DFT results

Q: What does PBEsol give for VMoB4 [Pmmm]?
A: The cell volume V is 49.17 Å³ and the number of atoms in the cell is 6.

Task: estimate the r2SCAN result for CuMn2TiO6 [P-1].
Answer: cell volume V 203.8 Å³ and number of atoms in the cell 20

Task: estimate the r2SCAN result for KInGe2O6 [C2/c].
Answer: cell volume V 536.6 Å³, number of formula units Z 4 and volume per atom 13.42 Å³

Q: What does LDA give for Cu2GaAlO4 [P2/m]?
A: The cell volume V is 81.46 Å³, the number of formula units Z is 1 and the volume per atom is 10.18 Å³.

Task: estimate the PBEsol+D3(BJ) result for Zn2AlNO2 [Cmc21].
Answer: cell volume V 266.6 Å³ and number of formula units Z 4

Task: estimate the vdW-DF-cx result for monoclinic YNbO4.
Answer: cell volume V (24 atoms) 292.7 Å³

Task: estimate the PBEsol result for GaAlAsSb [Pmm2].
Answer: cell volume V 102.9 Å³ and number of formula units Z 1

Q: What does r2SCAN give for AuAlWO6 [P21/m]?
A: The cell volume V is 230.0 Å³ and the number of atoms in the cell is 18.

Q: What does PBEsol give for HfS2 [Pnma]?
A: The cell volume V (Z = 4) is 205.9 Å³.

Task: estimate the PBE result for MoIrB [P-62m].
Answer: cell volume V (9 atoms) 109.1 Å³

Q: What does r2SCAN give for Y2AlSiC [P21/m]?
A: The cell volume V is 196.1 Å³ and the number of formula units Z is 2.

Q: What does PET-MAD-S 1.6 (machine-learned potential) give for MgAgAs [P4/nmm]?
A: The cell volume V is 113.5 Å³ and the number of atoms in the cell is 6.